Simulation summary

With r2SCAN+rVV10, we obtain for CoCrS2 [P-4m2] a volume of 18 Å³/atom. Calculations on Na3YBi2Se6 [C2/m] with r2SCAN shifted to the HSE06 gap + SOC yield a refractive index at long wavelengths of 2.98, an electronic permittivity of 8.90, a refractive index at 589 nm of 4.10, a birefringence at long wavelengths of 0.295, a birefringence at 589 nm of 0.923 and an onset of direct absorption at 1 per μm of 2.03 eV. With r2SCAN+rVV10, we obtain for Tl2Au2PuSe4 [C2/m] a mean Bader basin volume (Tl) of 29.1 Å³, a mean Bader basin volume (Au) of 21.7 Å³, a mean Bader basin volume (Pu) of 19.4 Å³ and a mean Bader basin volume (Se) of 27.4 Å³. Calculations on GeO2 [Ima2] with DFT-r2SCAN yield a bulk over shear modulus of 1.82, a longitudinal sound speed of 4.05 km/s, a transverse sound speed of 2.28 km/s, a mean sound speed of 2.54 km/s, a Debye temperature of 282 K and a minimum lattice thermal conductivity of 0.67 W/(m K). Experiment gives GeO2 (amorphous) a Debye temperature of 309 K (low-temperature limit). Experiment gives GeO2 (rutile, P42/mnm) a longitudinal speed of sound of 8.56 km/s (293 K, Hill average of single-crystal elastic constants, ultrasonic pulse) and a transverse speed of sound of 4.9 km/s (298 K). With DFT-r2SCAN, we obtain for YGaTeO6 [P-31c] a highest phonon frequency of 752 cm-1, a highest longitudinal phonon frequency at gamma of 752 cm-1, a mean phonon frequency of 388 cm-1, a Debye temperature of the mean phonon frequency of 745 K, a widest phonon gap of 9 cm-1 and a zero point energy of 72.2 meV/atom. Calculations on LaInSe2 [R3m] with DFT-PBEsol yield a bulk modulus of 36 GPa. Calculations on vacancy-assisted diffusion of substitutional Ca on Ga sites in GaP (charge state -4) with DFT-r2SCAN (remark: The guest and the vacancy have formal charges of one sign, so they may repel, and be kept together only by the definition; The r2SCAN search in 216 sites also met a path whose top is at only about 1.9 eV) yield a migration barrier (in all three dimensions) of 2.29 eV. Calculations on Ag2ZnAlF7 [Imma] with DFT-r2SCAN yield a percent change of axes for 1 percent of volume (a) of 0.28, a percent change of axes for 1 percent of volume (b) of 0.27 and a percent change of axes for 1 percent of volume (c) of 0.44. Calculations on BeOsGe [I4mm] with N12 yield a static dielectric constant of 37. With r2SCAN+rVV10, we obtain for Cr2Se2IBr [P3m1] (remark: the magnetic order is undecided) a net magnetic moment of 1.0 μB/atom. Calculations on Cu2MgGaS4 [I-42m] with DFT-r2SCAN yield a site moments (Cu) of 0.17 μB and a site moments (S) of 0.05 μB. With DFT-HSE06, we obtain for MnCrO3 [P-1] a calculated band gap of 2.7 eV.